crystal, symmetry, case, theory, bulk modulus K [GPa], experiment
Ge3C, P-4m2, -, DFT-PBE, 92, -
HfNi2, Fd-3m, on the lattice of YNi2, DFT-PBEsol, 121, -
ZrWC2, P-6m2, -, DFT-PBEsol, 309, -
tiemannite (mercury selenide), -, -, r²SCAN+rVV10, 53, bulk modulus 53.8 GPa
CsBe2GeAs3, Ama2, -, DFT (r2SCAN), 59, -
HfTi2C2N, P-3m1, -, PET-OMat-S (machine-learned potential), 246, -
NiCu2ZnSb2, R3m, -, DFT (r2SCAN), 105, -
AuCu3-type Pd3Mg, -, -, DFT-PBEsol, 152, -
chalcopyrite copper aluminum diselenide, I-42d, -, DFT-PBEsol, 73, bulk modulus 84 GPa (chalcopyrite)
PaAs2, P4/nmm, -, DFT (r2SCAN), 116, -
GeSi3, P-4m2, -, DFT-PBEsol, 87, -
InAl2GaAsPSb2, Cm, -, SevenNet-l3i5 (machine-learned potential), 54, -
LaAu2Sn, R-3m, ISPIN = 1, DFT (r2SCAN), 81, -
TaRu2Al, P4/mmm, -, DFT (r2SCAN), 245, -
L12 NbZn3, Pm-3m, -, DFT (r2SCAN), 137, -
SrCaS2, P4/mmm, -, PET-OMAD-S (machine-learned potential), 56, -
RbKBiAs, P2_12_12_1, -, r²SCAN+rVV10, 17, -
YNi5, F-43m, -, DFT-PBE, 137, -
Cr4CN3, P-6m2, -, DFT-PBE, 356, -
KYCdN2, P-4m2, -, DFT-PBEsol, 44, -
EuIrAl4Si2, P4/mmm, -, DFT (r2SCAN), 103, -
W2SiC, P4/mmm, using the Ta2SiC cell parameters, DFT (r2SCAN), 189, -
TiMoReB6, R3m, no spin, DFT (r2SCAN), 305, -
LuLi, Pm-3m, -, DFT-PBEsol, 35, -